Simulation summary

Calculations on Cu2NiAsO6 (C2/c) with r2SCAN+U yield a distance to the next valence band of its spin of 0.03 eV.
Calculations on ordered VBr₁.₅Cl₁.₅ (#1) with r2SCAN+U+rVV10 yield a distance to the next valence band of its spin of 0.01 eV.
With r2SCAN+rVV10, we obtain for KAuPuS3 (Cmcm) a distance to the next valence band of its spin of 0.23 eV.
Calculations on Ag₂CoBr₄ (#121) with r2SCAN+U+rVV10 yield a distance to the next valence band of its spin of 0.01 eV.
With r2SCAN+U, we obtain for TlMo₃O₈ (#12) a distance to the next valence band of its spin of 0.10 eV.
Calculations on RbTl₃Np₂Se₆ (#12) with r2SCAN+rVV10 yield a distance to the next valence band of its spin of 0.10 eV.
Calculations on Ca₅Co₂N₆ (#15) with DFT (r2SCAN) yield a distance to the next valence band of its spin of 0.00 eV.
With r2SCAN+U, we obtain for CaV₂O₅ (#59) a distance to the next valence band of its spin of 0.00 eV.
With DFT (r2SCAN), we obtain for SrPuIrO₆ (#163) a distance to the next valence band of its spin of 0.01 eV.
With DFT (r2SCAN), we obtain for NpO₂(SO₄) (#14) a distance to the next valence band of its spin of 0.00 eV and a distance to the valence top of the other spin of 0.62 eV.
With r2SCAN+U, we obtain for AgCr(SO₄)₂ (#12) a distance to the next valence band of its spin of 0.00 eV.
Calculations on NaPdUSe₃ (#63) with DFT (r2SCAN) yield a distance to the next valence band of its spin of 0.00 eV.